Calculations on K₂CS₃·2H₂O (space group P1) with r²SCAN yield a cell volume V of 207.2 Å³ and a number of formula units Z of 1. With PBE, we obtain for L21 MnCo₂Si a unit-cell volume of 179.4 Å³ and a number of formula units Z of 4. Calculations on TaNbCN (space group R3m) with PBE yield a unit cell volume (hexagonal axes, 12 atoms) of 133.6 Å³. With PBE0, we obtain for ZnIn2Te2Se2 (space group C2) a conventional cell volume (14 atoms) of 435.5 Å³. Calculations on Zr₃Al (space group Pm3̄m) with vdW-DF3-opt2 yield a unit cell volume of 82.28 Å³ and a number of atoms in the cell of 4. With PBEsol, we obtain for Ga2Al2N3As (space group Pm) a unit-cell volume (8 atoms) of 105.9 Å³ and a volume per atom of 13.24 Å³. With PET-OMat-S (machine-learned potential), we obtain for wurtzite zinc(II) sulfide a unit cell volume of 80.91 Å³ and a number of formula units Z of 2. Calculations on ZrMo₃Te₈ (space group Pm) with rVV10 yield a unit-cell volume of 327.2 Å³ and a number of atoms in the cell of 12. Calculations on Y₄PoTe₅ (space group Pmc2₁) with r2SCAN+rVV10 yield a cell volume of 610.6 Å³, a number of atoms in the cell of 20 and a volume per atom of 30.53 Å³. Calculations on TiMoSe₄ (space group P6̄m2) with GFN1-xTB (tight binding) (remark: doubtful: it relaxed to a cell whose proportions differ from the given one's by over 8%) yield a unit-cell volume (6 atoms) of 119.2 Å³. With MEAM (force field), we obtain for CoPt (space group C2/m) a cell volume V (Z = 4) of 107.9 Å³. With r²SCAN, we obtain for CaLa₂Ni₄Ga₂ (space group C2/m) a volume of the unit cell of 346.6 Å³ and a number of atoms in the cell of 18.